r²SCAN+U predicts that Br<sub>6</sub>Cs<sub>2</sub>InNp (#59) has a magnetisation μ<sub>0M</sub> of 0.10 T.

r²SCAN gives As<sub>2</sub>MnV (#58) a magnetisation μ<sub>0M</sub> of 0.95 T and a P(E<sub>F</sub>) of 22 %.

r²SCAN predicts that In<sub>6</sub>MgNi<sub>6</sub> (#71) has a magnetisation μ<sub>0M</sub> of 0.049 T and a P(E<sub>F</sub>) of 18 %.

r²SCAN+rVV10 gives Br<sub>6</sub>MgRbRu (#149) a magnetisation μ<sub>0M</sub> of 0.040 T.